DFT results

Mg6LaSr (No. 38)
functional: r²SCAN
unscreened intraband plasma energy: 3.20 eV
minimum principal-axis bare plasma energy ħω_p,min: 3.11 eV
lowest volume plasmon energy Ep: 10.18 eV
localized surface plasmon resonance quality factor −ε1/ε2 at 633 nm: 0.90
solar absorptivity of the opaque material: 31 %
daylight transmission at 10 nm thickness: 36 %

Au3Ca2Si (No. 166)
functional: GGA-PBEsol
intrinsic resistivity at 300 K: 17.1 μΩ cm

Ga4Mg8Sr (No. 139)
functional: r²SCAN
Vzz(Sr): -2.21 ×10²¹ V/m²
asymmetry parameter η of the Sr EFG tensor: 0.00
unsigned quadrupole coupling constant (QCC) of Sr: 16.3 MHz
highest nuclear quadrupole resonance frequency of strontium: 2.72 MHz
Vzz(Ga): 3.76 ×10²¹ V/m²
asymmetry parameter η of the Ga EFG tensor: 0.56

Chevrel-phase Mo6PbS8
functional: r²SCAN
E_f: -0.80 eV per atom

CdHgTeSe (No. 160), vanadium replacing cadmium, at the allowed chemical potentials that minimize its formation energy
functional: r²SCAN+rVV10 with HSE06 band edges
remark: further charges may be stable
midgap formation energy: 1.11 eV

ZrTa2Mg (No. 99)
functional: WC
volume per atom: 19.4 Å3/atom

amorphous In70Ge30 oxide
functional: r²SCAN+rVV10
remark: a learned potential made the glass; this method failed its lab check; its conductivities tend to be low
thermal conductivity at 600 K from Allen-Feldman theory: 0.804 W m-1 K-1

TiN (No. 189), at the lattice parameters of TiO
functional: GGA-PBEsol
lowest zone-centre optic mode frequency (negative when imaginary): 208.2 cm⁻¹

La2Pd4AlSn3 (P-4m2)
functional: r²SCAN
ρ_calc: 8.20 g/cm3

Pt in place of Ni at the interface of NiSi2(110) on Si(110), 0.8×10¹⁴ per cm²
functional: r²SCAN
remark: another sort of site lies lower; an idealized interface; this method failed its lab check
E_seg (relative to bulk NiSi2): -0.32 eV
change in n-type Schottky barrier height (doped − undoped): 0.00 eV

TaNb2Ru (P4/mmm)
functional: r²SCAN
ε″ (interband, 3 eV): 15
ε″ (interband, 5 eV): 17

Fe2Sr3O5 (No. 71)
functional: r²SCAN+U shifted to the HSE06 gap
refractive index at 589 nm for light polarized along a: 2.37
nb(589 nm): 2.10
index of refraction for c-polarized light (589 nm): 2.09

melt-quenched amorphous In0.45Sn0.3Ga0.15Al0.1Ox
functional: r²SCAN with HSE06's shift
remark: a learned potential made the glass
n(633 nm): 2.041

Ag4SrAs2 (No. 136)
functional: r²SCAN
bulk modulus K: 74 GPa

MgTiRh4Zn2 (P4/mmm)
functional: r²SCAN
u_rms of Zn along c at 298 K: 0.073 angstrom
rms thermal displacement of Zn atoms normal to the c axis at 298 K: 0.072 angstrom

Ni4Mn3Ge4 (No. 71)
functional: r²SCAN
E_f: -0.26 eV per atom

Zr3BC3 (No. 123)
functional: BLYP
electronic DOS in a window of about ±0.2 eV centered on the Fermi energy: 0.241 states/eV per atom

Ga2AgMg2 (No. 127)
functional: r²SCAN
density of states at the Fermi level: 0.30 per eV per atom

PuTlLi2Cl8 (No. 65)
functional: r²SCAN+rVV10
energy separation to the next valence band of the same spin: 0.10 eV
energy separation between the spin-up and spin-down valence-band maxima: 2.00 eV

MgY2Se3 (I4/mmm), (110) surface, 11.2 Å film
functional: r²SCAN+SOC
vacuum work function: 2.77 eV

I4/mmm NbPd3(001) on an I4_1md NbAs(001) substrate
functional: r²SCAN+rVV10
shortest interfacial contact distance: 2.51 angstrom

Tl2Fe(SO4)2·6H2O (No. 14)
functional: r²SCAN+U
volume per atom: 11.0 Å3/atom

CaMnSe2O8 (No. 119), at 300 kelvin
functional: r²SCAN+U
intragranular κ_lat along the a axis (grain size 100 nm): 1.4 W m-1 K-1
intragrain lattice thermal conductivity along b for a grain size of 100 nm: 1.4 W m-1 K-1
c-axis κph within one 100 nm crystallite: 1.8 W m-1 K-1

In2ZnPt2RhY3 (No. 38)
functional: r²SCAN
remark: metallic, and in good metals electrons carry most of the heat
bulk modulus divided by modulus of rigidity: 3.18
longitudinal sound velocity: 4.05 km s⁻¹
transverse sound velocity: 1.90 km s⁻¹
Debye sound velocity vD: 2.14 km s⁻¹
characteristic Debye temperature Θ: 232 K
κph,min: 0.58 W m-1 K-1